Calculated properties

Ir3ZnBa4O12 in R-3m was studied in r2SCAN meta-GGA, where its hull distance equals 2 meV per atom, its cohesive energy Ec equals 5.17 eV per atom, its DOS at EF equals 0.51 per eV per atom, its unenhanced Sommerfeld coefficient γ equals 24.2 mJ/(mol K²), its D_calc equals 8.26 g/cc and its energy of formation including the spin-orbit interaction equals -1.927 eV per atom. IrCoTi4 in P4/mmm was studied in r2SCAN meta-GGA, where its hull distance equals 35 meV per atom, its cohesive energy Ec equals 5.61 eV per atom, its DOS at EF equals 0.56 per eV per atom, its unenhanced Sommerfeld coefficient γ equals 7.92 mJ/(mol K²), its D_calc equals 8.25 g/cc and its energy of formation including the spin-orbit interaction equals -0.509 eV per atom. Within r2SCAN meta-GGA, IrPdKO6 in P312 is found to have a hull distance of 95 meV per atom, a cohesive energy Ec of 4.00 eV per atom, a DOS at EF of 0.37 per eV per atom, an unenhanced Sommerfeld coefficient γ of 7.83 mJ/(mol K²), a D_calc of 5.21 g/cc and an energy of formation including the spin-orbit interaction of -0.776 eV per atom. Within r2SCAN meta-GGA, Sc6As5Se in C2/m is found to have a hull distance of 0.0 meV per atom, a cohesive energy Ec of 5.09 eV per atom, a DOS at EF of 0.19 per eV per atom, an unenhanced Sommerfeld coefficient γ of 5.3 mJ/(mol K²) and a D_calc of 4.89 g/cc. Within r2SCAN meta-GGA, Rh5NbSi in P4/mmm is found to have a hull distance of 33 meV per atom, a cohesive energy Ec of 6.09 eV per atom, a DOS at EF of 0.57 per eV per atom, an unenhanced Sommerfeld coefficient γ of 9.38 mJ/(mol K²) and a D_calc of 10.42 g/cc. Ni15FeGe4 in P4/mmm was studied in r2SCAN meta-GGA, where its hull distance equals 7 meV per atom, its cohesive energy Ec equals 4.71 eV per atom, its DOS at EF equals 0.46 per eV per atom, its unenhanced Sommerfeld coefficient γ equals 21.8 mJ/(mol K²) and its D_calc equals 9.26 g/cc. Within r2SCAN meta-GGA, SnCa7Ge2N2 in Cmmm is found to have a hull distance of 13 meV per atom, a cohesive energy Ec of 3.81 eV per atom, a DOS at EF of 0.19 per eV per atom, an unenhanced Sommerfeld coefficient γ of 5.5 mJ/(mol K²), a D_calc of 3.47 g/cc and an energy of formation including the spin-orbit interaction of -0.879 eV per atom. Sn7Fe3 in Im-3m was studied in r2SCAN meta-GGA, where its hull distance equals 228 meV per atom, its cohesive energy Ec equals 3.45 eV per atom, its DOS at EF equals 0.62 per eV per atom, its unenhanced Sommerfeld coefficient γ equals 14.7 mJ/(mol K²), its D_calc equals 7.90 g/cc and its energy of formation including the spin-orbit interaction equals 0.230 eV per atom. Within r2SCAN meta-GGA, Sn2FeCa2 in C2/m is found to have a hull distance of 149 meV per atom, a cohesive energy Ec of 3.52 eV per atom, a DOS at EF of 0.23 per eV per atom, an unenhanced Sommerfeld coefficient γ of 2.70 mJ/(mol K²), a D_calc of 4.78 g/cc and an energy of formation including the spin-orbit interaction of -0.452 eV per atom. BaBi(CO3)2 in C2/c was studied in r2SCAN meta-GGA, where its hull distance equals 91 meV per atom, its cohesive energy Ec equals 5.48 eV per atom, its DOS at EF equals 0.019 per eV per atom, its unenhanced Sommerfeld coefficient γ equals 0.5 mJ/(mol K²), its D_calc equals 5.15 g/cc and its energy of formation including the spin-orbit interaction equals -1.790 eV per atom. GaSnS2 in I4/mcm was studied in r2SCAN meta-GGA, where its hull distance equals 116 meV per atom, its cohesive energy Ec equals 3.53 eV per atom, its DOS at EF equals 0.26 per eV per atom, its unenhanced Sommerfeld coefficient γ equals 2.44 mJ/(mol K²), its D_calc equals 4.36 g/cc and its energy of formation including the spin-orbit interaction equals -0.527 eV per atom. Within r2SCAN meta-GGA, Sr2EuTl3 in P4/mmm is found to have a hull distance of 2 meV per atom, a cohesive energy Ec of 2.52 eV per atom, a DOS at EF of 0.58 per eV per atom, an unenhanced Sommerfeld coefficient γ of 8.28 mJ/(mol K²), a D_calc of 7.96 g/cc and an energy of formation including the spin-orbit interaction of -0.575 eV per atom.